* hexagonal Y3AuAl3Si2 in P-62m, no. 189: r²SCAN+SOC volume of the unit cell (9 atoms) 177.5 Å³
* tetragonal Cu2BeSnSe4 in I-4, no. 82: r2SCAN cell volume V 344.6 Å³, number of formula units Z 2
* orthorhombic Ni8Ga2Al in Immm, no. 71: r2SCAN cell volume 257.6 Å³, number of formula units Z 2
* orthorhombic Ir2InB2 in Cmmm, no. 65: r2SCAN unit-cell volume 123.3 Å³, number of formula units Z 2, volume per atom 12.33 Å³
* monoclinic Al3P2As in Cc, no. 9: PET-OMat-S (machine-learned potential) cell volume V (24 atoms) 520.9 Å³, volume per atom 21.71 Å³
* Si2(CN2)3 in R-3c: HSE06 unit cell volume (hexagonal axes) 1730 Å³, number of formula units Z 6
* orthorhombic LaRhSn2 in Cmcm, no. 63: PBEsol volume of the unit cell (16 atoms) 387.6 Å³, volume per atom 24.23 Å³
* IrPd in P-6m2: PBEsol cell volume V (Z = 1) 28.58 Å³, volume per atom 14.29 Å³
* Hf3ZrN in Pm-3m: r2SCAN conventional cell volume (5 atoms) 91.65 Å³
* rhombohedral InBiSe2 in R3m, no. 160: PBEsol volume of the conventional unit cell (hexagonal axes, 12 atoms) 338.6 Å³, volume per atom 28.22 Å³
* monoclinic TaNbO5 in Cm, no. 8: MACE-MPA-0 (machine-learned potential) unit cell volume (14 atoms) 202.5 Å³
* rhombohedral PbGeF6 in R-3m, no. 166: r2SCAN unit cell volume (hexagonal axes, Z = 3) 306.7 Å³
* Be4Te3O in P-43m: rVV10 unit-cell volume (Z = 1) 144.6 Å³
* tetragonal MgSrZn2O4 in I-42m, no. 121: r2SCAN unit-cell volume (16 atoms) 203.7 Å³, volume per atom 12.73 Å³
* Mg2Zn2S3Te in Cm: PBEsol volume of the conventional unit cell 366.7 Å³, number of atoms in the cell 16
* orthorhombic SrPd5Te2 in Immm, no. 71: r2SCAN unit cell volume 329.6 Å³, number of formula units Z 2, volume per atom 20.60 Å³
* La5RhAg4 in P4/mmm: r2SCAN unit cell volume (Z = 1) 266.9 Å³
* ilmenite magnesium metatitanate: PET-OMat-S (machine-learned potential) volume of the conventional unit cell (hexagonal axes) 316.4 Å³, number of formula units Z 6
* ZnAlC in F-43m: MACE-MPA-0 (machine-learned potential) cell volume V 146.2 Å³, number of atoms in the cell 12, volume per atom 12.18 Å³
* orthorhombic Cs2CuBr2Cl2 in Cmce, no. 64: r²SCAN+U+rVV10 unit cell volume (Z = 4) 919.0 Å³
* orthorhombic SiOS in Cmc21, no. 36: r²SCAN+D4 unit cell volume 219.5 Å³, number of formula units Z 4, volume per atom 18.29 Å³
* rhombohedral sodium azide: r2SCAN cell volume V (hexagonal axes) 172.1 Å³, number of atoms in the cell 12, volume per atom 14.34 Å³
* PaOF3 in P3: r²SCAN+rVV10 unit cell volume 391.6 Å³, number of atoms in the cell 20
* KZnScSeS2 in Cmc21: r2SCAN conventional cell volume 562.3 Å³, number of formula units Z 4
* monoclinic CoIrRu2CuAl5 in Pm, no. 6: SevenNet-0 (machine-learned potential) volume of the unit cell 131.3 Å³, number of formula units Z 1, volume per atom 13.13 Å³
* monoclinic C5H8N2 in P21/c, no. 14: r²SCAN+rVV10 unit cell volume 513.0 Å³, number of atoms in the cell 60
* orthorhombic La3TaO7 in Cmmm, no. 65: PBE cell volume V 342.7 Å³, number of formula units Z 2
* CsCdSbP2 in C2/m: r2SCAN volume of the conventional unit cell (Z = 4) 617.0 Å³
* monoclinic Na3U2TiS6 in C2/m, no. 12: r2SCAN unit cell volume 526.6 Å³, number of formula units Z 2
* rutile hafnium dioxide: r2SCAN unit-cell volume 75.36 Å³, number of atoms in the cell 6
* rhombohedral MgSi2C2 in R-3m, no. 166: r2SCAN cell volume V (hexagonal axes, Z = 3) 168.9 Å³, volume per atom 11.26 Å³
* monoclinic BaBiO3 in C2/m: WC unit cell volume 336.6 Å³, number of formula units Z 4, volume per atom 16.83 Å³